Co3Sn7 (Im-3m, #229) by DFT (r2SCAN) (remark: metallic, and in good metals electrons carry most of the heat) → bulk over shear modulus 2.18, longitudinal sound speed 4.38 km/s, transverse sound speed 2.34 km/s, mean sound speed 2.61 km/s, Debye temperature 290 K, minimum lattice thermal conductivity 0.70 W/(m K)
Al6WO12 (R-3, #148) by hybrid DFT (HSE06) → theoretical band gap 4.61 eV
ordered Sn0.25Ge0.75S2 (P-4, #81) by DFT-PBEsol → formation energy -0.34 eV per atom
CeS2 (Pnma), at 600 K by DFT (r2SCAN) → median free path (heat carriers) 10 nm, median speed (heat carriers) 2.5 km/s, median lifetime (heat carriers) 4.1 ps
BeSnAsP (I212121), Tb on Sn's site by r²SCAN with HSE06 band edges (remark: 4f levels left out) → transition level above valence band (0/-1) 0.03 eV, transition level below conduction band (0/-1) 1.35 eV
Ta2CoAs (P21/m, #11) by r²SCAN with spin–orbit coupling → orbital moments (spins along b, Co) 0.063 μB
CsZnPuCl6 (P312, #149) by hybrid DFT (HSE06) → theoretical least direct gap 3.67 eV
ScAuZn (P-62m, #189) by DFT (r2SCAN) → unscreened plasma energy of free electrons 3.91 eV, least unscreened plasma energy over polarisations 3.02 eV, lowest plasmon 12.21 eV, plasmonic quality −ε1/ε2 at 633 nm 0.30, sunlight absorbed by an opaque piece 39 %, daylight through a 10 nm film 24 %
Cr4Mn3 (I4/mmm, #139) by DFT (r2SCAN) (remark: metallic, and in good metals electrons carry most of the heat) → bulk over shear modulus 1.14, longitudinal sound speed 5.64 km/s, transverse sound speed 3.59 km/s, mean sound speed 3.95 km/s, Debye temperature 487 K, minimum lattice thermal conductivity 1.2 W/(m K)
glassy Si19.5B8.6Li7Al3.9O61.1 by r²SCAN+rVV10 (remark: a learned potential made the glass) → electronic dielectric constant 2.21, static dielectric constant 4.83
M-type hexaferrite BaFe12O19 by r²SCAN with spin–orbit coupling → spin magnetisation 0.66 T [measured: saturation magnetisation = 0.478 T (M-type hexaferrite, 298 K)]
MgMnV2O6 (Cm, #8) by r²SCAN+U → quadrupole coupling size (Mn) 26.9 MHz, highest NQR line (Mn) 7.82 MHz
Zr2FeRh (P4/mmm, #123) by DFT (r2SCAN) → states at the Fermi level 0.56 per eV per atom
CuCoGeS4 (Imma, #74) by DFT (r2SCAN) → formation energy -0.47 eV per atom
Rb3InH6 (Cmc21, #36) by DFT (r2SCAN) → nearest neighbours (In–H) 1.76 Å, nearest neighbours (Rb–H) 2.81 Å
Li2O2 (C2/m, #12) by DFT (r2SCAN) → bulk over shear modulus 1.91, longitudinal sound speed 7.55 km/s, transverse sound speed 4.19 km/s, mean sound speed 4.67 km/s, Debye temperature 674 K, minimum lattice thermal conductivity 2.1 W/(m K)
Si2C3 (I-4m2), at 2.5 GPa by DFT (r2SCAN) → lattice constant a 2.962 Å, lattice constant c 21.25 Å, density 3.285 g/cm³, mean distance to the nearest neighbour 1.810 Å, shortest distance from Si to its first shell of neighbours 1.847 Å, longest distance from Si to its first shell of neighbours 1.853 Å
MnFe2Co3 (P2/m, #10) by DFT-PBEsol (remark: doubtful: the cells may be in different spin or electronic states, so their differences needn't come from the stated change) → bulk modulus 255 GPa
Cs2Hg3Ge2S8 (P-1, #2) by r²SCAN+rVV10 → gap slope with pressure 51.9 meV/GPa, theoretical gap slope with log volume -1.02 eV, theoretical least direct gap slope with log volume -1.02 eV, hydrostatic bulk modulus 19.7 GPa
Ta5Al2Sn (Fmmm, #69) by DFT (r2SCAN) → unscreened plasma energy of free electrons 2.89 eV, least unscreened plasma energy over polarisations 2.45 eV, lowest plasmon 19.84 eV, sunlight absorbed by an opaque piece 45 %, daylight through a 10 nm film 21 %, width of hyperbolic range 0.00 eV
Ta2Co3Ni3 (Pmmm, #47) by DFT (r2SCAN) → elastic constant (C11) 375 GPa, elastic constant (C12) 187 GPa, elastic constant (C13) 193 GPa, elastic constant (C22) 373 GPa, elastic constant (C23) 192 GPa, elastic constant (C33) 365 GPa
BaIrAl3 (Imma, #74) by DFT (r2SCAN) → unscreened plasma energy of free electrons 1.76 eV, least unscreened plasma energy over polarisations 1.67 eV, lowest plasmon 12.43 eV, sunlight absorbed by an opaque piece 52 %, daylight through a 10 nm film 23 %, width of hyperbolic range 0.00 eV
AuPS4 (P-1) by HSE06 with spin–orbit coupling → undoped Seebeck coefficient (best conducting, 900 K) -424 μV/K, undoped Seebeck coefficient (second, 900 K) -164 μV/K, undoped Seebeck coefficient (third, 900 K) 784 μV/K
Ag2HgSiTe2Se2 (C2) by r²SCANh → formation energy -0.27 eV per atom
Zr4CuGe (I422, #97), (332) slab by DFT (r2SCAN) → surface energy 1.84 J/m²
Sr3PdSn3 (C2/m, #12) by DFT (r2SCAN) → elastic constant (C44) 31.1 GPa, elastic constant (C55) 24.9 GPa, elastic constant (C66) 20.8 GPa, elastic constant (C15) -3.1 GPa, elastic constant (C25) 4.6 GPa, elastic constant (C35) -1.3 GPa
Cu2ZnMnS4 (I-42m, #121) by DFT (r2SCAN) → bulk modulus 76 GPa
Ba2Sr(BO3)2 (R-3m, #166) by DFT (r2SCAN) → elastic constant (C11) 167 GPa, elastic constant (C12) 88.4 GPa, elastic constant (C13) 52.5 GPa, elastic constant (C33) 84.5 GPa, elastic constant (C44) 24.7 GPa, elastic constant (C14) 1.0 GPa
KTaP2O6(P2O7) (P212121) by DFT (r2SCAN) → electron density of states mass 10 m_e, effective density of conduction states at 300 K 8.4e+20 per cm³, distance to the next conduction band 0.00 eV, hole mass 19 m_e, hole density of states mass 16 m_e, effective density of valence states at 300 K 1.5e+21 per cm³
amorphous MgAl2O4, O vacancy, mean over sites by hybrid DFT (HSE06) (remark: this method failed its lab check; a learned potential made the glass; often metastable) → transition level above valence band (0/-1) 5.43 eV, transition level below conduction band (0/-1) -0.26 eV, transition level above valence band (-1/-2) 5.08 eV, transition level below conduction band (-1/-2) 0.10 eV
C4H4GaI3N2 (P-1, #2), (001) in-plane biaxial strain of -0.8% by r²SCAN+D3(BJ) (remark: doubtful) → hole mass (harmonic mean over directions) 2.281 m_e
ScRuAl3 (Pm-3m, #221) by DFT (r2SCAN) → permittivity at 633 nm (ε1) 1.8, permittivity at 633 nm (ε2) 22